Computed values

With r2SCAN, harmonic, we obtain for CrB-type ZrSi a ratio of the lowest phonon gap's upper edge to its lower (1 if there is no gap) by r2SCAN of 1.32, a zero-point energy by r2SCAN of 47.1 meV per atom and a vibrational entropy at 298 K by r2SCAN of 47.2 J/(mol K).
Calculations on Pb3SSe2 (P-3m1) with DFT-PBEsol yield a lowest optical phonon at the zone centre (negative if imaginary) of 46.40 cm⁻¹, a mean linear thermal expansion coefficient at 300 K of 18.65 10⁻⁶/K, a thermal expansion coefficient across the c axis at 300 K of 18.96 10⁻⁶/K, a thermal expansion coefficient along the c axis at 300 K of 18.04 10⁻⁶/K, a mean Grüneisen parameter at 300 K of 2.128 and a heat capacity at constant pressure at 300 K of 151.86 J/(mol K).
Calculations on Hf2NiP2 (P63/mmc) with DFT-r2SCAN yield an energy above hull of 0.0 meV/atom, a cohesive energy of 6.12 eV/atom, a states at Fermi level of 0.14 per eV per atom, an unenhanced Sommerfeld coefficient of 1.65 mJ/(mol K²), a density of 10.21 g/cm³ and a formation energy with spin-orbit coupling of -1.289 eV/atom.
With PBEsol+DMFT, we obtain for L10 NiPt (applied [001]–[100] shear of +4.5%) an electronic heat capacity coefficient γ of 14.088 mJ/(mol K²). Experiment gives unstrained Pt0.5Ni0.5 (alloy, disordered fcc, Fm-3m) a Sommerfeld coefficient of 12.81 mJ/(mol K²) (polycrystal, disordered, low-temperature specific heat).
With r2SCAN+rVV10, we obtain for Tl4Pu3ZrS8 (R-3m) an energy above hull of 36 meV/atom, a cohesive energy of 4.66 eV/atom, a states at Fermi level of 0.47 per eV per atom, an unenhanced Sommerfeld coefficient of 17.8 mJ/(mol K²), a density of 7.61 g/cm³ and a formation energy with spin-orbit coupling of -1.411 eV/atom.
Calculations on YGa (Cmcm) with DFT-PBEsol yield a lowest optical phonon at the zone centre (negative if imaginary) of 97.67 cm⁻¹, a mean linear thermal expansion coefficient at 300 K of 10.68 10⁻⁶/K, a mean Grüneisen parameter at 300 K of 1.325, a heat capacity at constant pressure at 300 K of 49.90 J/(mol K) and an entropy at 298.15 K of 76.78 J/(mol K).
Calculations on LiGaGeO4 (R-3) with DFT-r2SCAN yield an isochoric heat capacity (50 K) of 17.5 J/(mol K), an isochoric heat capacity (100 K) of 48.3 J/(mol K), an isochoric heat capacity (200 K) of 94.5 J/(mol K), an isochoric heat capacity (298 K) of 123.2 J/(mol K), an isochoric heat capacity (600 K) of 157.5 J/(mol K) and an isochoric heat capacity (1000 K) of 168.0 J/(mol K).
Calculations on Mg2Si2As3P (C2) with r2SCAN, quasi-harmonic to first order, at constant pressure, with the electrons' part, if any yield a heat capacity at constant pressure at 300 K by r2SCAN of 175.2 J/(mol K).
With DFT-r2SCAN, we obtain for Sc2SnP (R-3m) an energy above hull of 31 meV/atom, a cohesive energy of 4.84 eV/atom, a states at Fermi level of 0.36 per eV per atom, an unenhanced Sommerfeld coefficient of 3.36 mJ/(mol K²), a density of 4.58 g/cm³ and a formation energy with spin-orbit coupling of -1.164 eV/atom.
With DFT-r2SCAN, we obtain for ZrPd2Pt (P4/mmm) an energy above hull of 7 meV/atom, a cohesive energy of 5.83 eV/atom, a states at Fermi level of 0.18 per eV per atom, an unenhanced Sommerfeld coefficient of 1.72 mJ/(mol K²), a density of 12.89 g/cm³ and a formation energy with spin-orbit coupling of -0.928 eV/atom.
Calculations on V3MoFe2 (Cmmm) with DFT-r2SCAN yield an energy above hull of 46 meV/atom, a cohesive energy of 4.90 eV/atom, a states at Fermi level of 0.70 per eV per atom, an unenhanced Sommerfeld coefficient of 9.84 mJ/(mol K²) and a density of 7.53 g/cm³.
With DFT-r2SCAN, we obtain for SrCrTeO6 (P312) an isochoric heat capacity (50 K) of 27.0 J/(mol K), an isochoric heat capacity (100 K) of 66.6 J/(mol K), an isochoric heat capacity (200 K) of 127.8 J/(mol K), an isochoric heat capacity (298 K) of 164.7 J/(mol K), an isochoric heat capacity (600 K) of 205.2 J/(mol K) and an isochoric heat capacity (1000 K) of 216.9 J/(mol K).